Simulation summary

With r²SCAN, we obtain for Mg2Zn3Ga8 in C2/m an interband ε2 (3 eV) of 16 and an interband ε2 (5 eV) of 3.2.
With r²SCAN, we obtain for intermetallic Ga2Sn in I4/mmm, tetragonal an interband ε2 (3 eV) of 5.6 and an interband ε2 (5 eV) of 1.2.
Calculations on intermetallic ScZrAg6 in Pmm2, orthorhombic with r²SCAN yield an interband ε2 (0.5 eV) of 77, an interband ε2 (0.75 eV) of 41, an interband ε2 (1 eV) of 28, an interband ε2 (1.25 eV) of 20, an interband ε2 (1.5 eV) of 17 and an interband ε2 (2 eV) of 16.
Calculations on intermetallic La3IrIn5 in P-62m, hexagonal with r²SCAN yield an interband ε2 (0.5 eV) of 35, an interband ε2 (0.75 eV) of 26, an interband ε2 (1 eV) of 27, an interband ε2 (1.25 eV) of 22, an interband ε2 (1.5 eV) of 31 and an interband ε2 (2 eV) of 24.
With r²SCAN, we obtain for K4NaZn3F12 in Im-3m an interband ε2 (0.5 eV) of 1.1, an interband ε2 (0.75 eV) of 0.23, an interband ε2 (1 eV) of 0.08, an interband ε2 (1.25 eV) of 0.28, an interband ε2 (1.5 eV) of 0.75 and an interband ε2 (2 eV) of 0.15.
Calculations on rhodium vanadate in Cmmm, orthorhombic with r²SCAN yield an interband ε2 (0.5 eV) of 9.4, an interband ε2 (0.75 eV) of 8.0, an interband ε2 (1 eV) of 11, an interband ε2 (1.25 eV) of 9.2, an interband ε2 (1.5 eV) of 11 and an interband ε2 (2 eV) of 12.
Calculations on barium silver selenide (BaAg6Se4) in I4/mmm, tetragonal with r²SCAN yield an interband ε2 (3 eV) of 5.7 and an interband ε2 (5 eV) of 7.5.
With r²SCAN, we obtain for AgZn3Ga in Cmcm an interband ε2 (0.5 eV) of 61, an interband ε2 (0.75 eV) of 53, an interband ε2 (1 eV) of 45, an interband ε2 (1.25 eV) of 46, an interband ε2 (1.5 eV) of 42 and an interband ε2 (2 eV) of 37.
Calculations on Sc2AuSi2 in P4/mbm with r²SCAN yield an interband ε2 (3 eV) of 15 and an interband ε2 (5 eV) of 11.
With r²SCAN, we obtain for Zr6N5 in C2/m an interband ε2 (3 eV) of 6.1 and an interband ε2 (5 eV) of 4.3.
Calculations on CuSnSbS4 in Imma, orthorhombic with r²SCAN yield an interband ε2 (3 eV) of 13 and an interband ε2 (5 eV) of 11.
Calculations on IrPd2Al4 in Cmmm with r²SCAN yield an interband ε2 (0.5 eV) of 56, an interband ε2 (0.75 eV) of 35, an interband ε2 (1 eV) of 23, an interband ε2 (1.25 eV) of 19, an interband ε2 (1.5 eV) of 15 and an interband ε2 (2 eV) of 14.
With r²SCAN, we obtain for orthorhombic copper germanide an interband ε2 (3 eV) of 15 and an interband ε2 (5 eV) of 7.6.
With r²SCAN, we obtain for CaNiZnSi2 in I-4m2 an interband ε2 (3 eV) of 14 and an interband ε2 (5 eV) of 7.9.
With r²SCAN, we obtain for CsCl-type RhBe an interband ε2 (0.5 eV) of 19, an interband ε2 (0.75 eV) of 21, an interband ε2 (1 eV) of 12, an interband ε2 (1.25 eV) of 7.4, an interband ε2 (1.5 eV) of 5.3 and an interband ε2 (2 eV) of 5.4.
Calculations on La6AsSe2S3 in C2/m with r²SCAN+rVV10 yield an interband ε2 (3 eV) of 3.7 and an interband ε2 (5 eV) of 5.5.
Calculations on SrMg3Pt2 in C2/m with r²SCAN yield an interband ε2 (0.5 eV) of 90, an interband ε2 (0.75 eV) of 56, an interband ε2 (1 eV) of 38, an interband ε2 (1.25 eV) of 28, an interband ε2 (1.5 eV) of 21 and an interband ε2 (2 eV) of 13.
With r²SCAN, we obtain for intermetallic La2Au2Al3 in C2/m, monoclinic an interband ε2 (0.5 eV) of 77, an interband ε2 (0.75 eV) of 56, an interband ε2 (1 eV) of 39, an interband ε2 (1.25 eV) of 33, an interband ε2 (1.5 eV) of 27 and an interband ε2 (2 eV) of 19.
Calculations on zirconium palladium nitride (Zr4Pd2N) in Fd-3m, cubic with r²SCAN yield an interband ε2 (3 eV) of 15 and an interband ε2 (5 eV) of 9.1.
With r²SCAN, we obtain for scandium tin carbide (Sc2SnC) in R-3m, rhombohedral an interband ε2 (0.5 eV) of 0.17, an interband ε2 (0.75 eV) of 3.3, an interband ε2 (1 eV) of 8.9, an interband ε2 (1.25 eV) of 22, an interband ε2 (1.5 eV) of 20 and an interband ε2 (2 eV) of 16.
With r²SCAN+rVV10, we obtain for Tl2Ag2Se3S in C2, monoclinic an interband ε2 (3 eV) of 4.7 and an interband ε2 (5 eV) of 6.3.
With r²SCAN, we obtain for hafnium zirconium germanide (HfZrGe2) in R-3m, rhombohedral an interband ε2 (0.5 eV) of 44, an interband ε2 (0.75 eV) of 34, an interband ε2 (1 eV) of 27, an interband ε2 (1.25 eV) of 24, an interband ε2 (1.5 eV) of 22 and an interband ε2 (2 eV) of 21.
Calculations on intermetallic NbFeNiRu in Pmmm, orthorhombic with r²SCAN yield an interband ε2 (0.5 eV) of 36, an interband ε2 (0.75 eV) of 31, an interband ε2 (1 eV) of 35, an interband ε2 (1.25 eV) of 39, an interband ε2 (1.5 eV) of 39 and an interband ε2 (2 eV) of 44.
With r²SCAN, we obtain for SrPd2Sn in Pnma an interband ε2 (0.5 eV) of 57, an interband ε2 (0.75 eV) of 27, an interband ε2 (1 eV) of 19, an interband ε2 (1.25 eV) of 16, an interband ε2 (1.5 eV) of 14 and an interband ε2 (2 eV) of 18.
Calculations on intermetallic Y2RhPt3In2 in P3m1, trigonal with r²SCAN yield an interband ε2 (0.5 eV) of 95, an interband ε2 (0.75 eV) of 61, an interband ε2 (1 eV) of 36, an interband ε2 (1.25 eV) of 22, an interband ε2 (1.5 eV) of 19 and an interband ε2 (2 eV) of 15.
With r²SCAN, we obtain for intermetallic Ca5Mg3 in I4/mcm, tetragonal an interband ε2 (0.5 eV) of 89, an interband ε2 (0.75 eV) of 33, an interband ε2 (1 eV) of 18, an interband ε2 (1.25 eV) of 11, an interband ε2 (1.5 eV) of 7.0 and an interband ε2 (2 eV) of 3.2.
Calculations on intermetallic CuZn6Ga in P4/mmm, tetragonal with r²SCAN yield an interband ε2 (0.5 eV) of 169, an interband ε2 (0.75 eV) of 97, an interband ε2 (1 eV) of 43, an interband ε2 (1.25 eV) of 21, an interband ε2 (1.5 eV) of 14 and an interband ε2 (2 eV) of 6.9.
Calculations on intermetallic GdNiAl2 in Cmcm, orthorhombic with r²SCAN yield an interband ε2 (3 eV) of 11 and an interband ε2 (5 eV) of 8.4.
Calculations on Ti3PdC in Cmcm with r²SCAN yield an interband ε2 (0.5 eV) of 67, an interband ε2 (0.75 eV) of 50, an interband ε2 (1 eV) of 46, an interband ε2 (1.25 eV) of 33, an interband ε2 (1.5 eV) of 24 and an interband ε2 (2 eV) of 18.
Calculations on lutetium nickel boride (Lu2Ni3B6) in Cmmm, orthorhombic with r²SCAN yield an interband ε2 (0.5 eV) of 45, an interband ε2 (0.75 eV) of 37, an interband ε2 (1 eV) of 33, an interband ε2 (1.25 eV) of 35, an interband ε2 (1.5 eV) of 30 and an interband ε2 (2 eV) of 19.
With r²SCAN, we obtain for intermetallic CaPdPtIn5 in Imm2, orthorhombic an interband ε2 (0.5 eV) of 41, an interband ε2 (0.75 eV) of 40, an interband ε2 (1 eV) of 51, an interband ε2 (1.25 eV) of 38, an interband ε2 (1.5 eV) of 35 and an interband ε2 (2 eV) of 21.
Calculations on intermetallic Au2CuAl in P4/mmm, tetragonal with r²SCAN yield an interband ε2 (3 eV) of 11 and an interband ε2 (5 eV) of 5.0.